First-principles data

Sc3TiN4 (Pm-3m) by DFT-PBEsol → αV/3 (300 K) 8.079 ppm/K, Grüneisen parameter at 300 K 1.944, Cp(300 K) 151.36 J/(mol K), standard entropy at 298.15 K 118.16 J/(mol K)
CoNiBeSi (F-43m) by PBEsol, harmonic, at constant volume → harmonic Cv(298 K) from PBEsol 83.6 J/(mol K)
YSiB (P-6m2) by r²SCAN, quasi-harmonic to first order, at constant pressure → r2SCAN isobaric heat capacity at 300 K 60.0 J/(mol K)
rock-salt tin monoselenide (SnSe) by DFT (LDA) → αV/3 (300 K) 18.05 ppm/K, Grüneisen parameter at 300 K 2.079, Cp(300 K) 50.58 J/(mol K), standard entropy at 298.15 K 91.72 J/(mol K) [experimental value: SnSe (Pnma): heat capacity = 50.6 J/(mol K) (298.15 K), standard entropy = 86.2 J/(mol K) (298 K)]
Ag2Na (Fd-3m) by DFT-PBEsol → min. optical phonon freq. at Γ (imag. as negative) 64.58 1/cm, αV/3 (300 K) 19.42 ppm/K, Grüneisen parameter at 300 K 1.689, Cp(300 K) 75.36 J/(mol K), standard entropy at 298.15 K 125.19 J/(mol K)
Ba3SnO (P63/m), element: Ba by PET-OMAD, harmonic, on a structure that the potential relaxed and DFT didn't → ω_upper/ω_lower of the lowest phonon gap (MLIP, 1 if none) 1.06, zero-point energy from a machine-learned potential 19.7 meV per atom, MLIP vibrational entropy S_vib at 298 K 239.5 J/(mol K), centroid of the Ba partial VDOS from a machine-learned force field (MLFF) 72 1/cm, force constant averaged over Ba atoms (ML potential) 50 N/m
aluminum phosphide (AlP) (P4_2/mnm) by PBEsol, quasi-harmonic to first order, at constant pressure → Cp at 300 K (PBEsol) 41.6 J/(mol K) [experimental value: AlP (zincblende, F-43m): heat capacity = 42 J/(mol K) (298.15 K)]
CaLiI3 (R3c), temperature: 300 by PET-OMAD, anharmonic (SCPH), at 300 K (on a structure that the potential relaxed and DFT didn't) → MLIP-based SCPH volume V at T = 300 K 35.14 Å³/atom, vibrational entropy at 300 K from SCPH with a machine-learning potential 236.0 J/(mol K)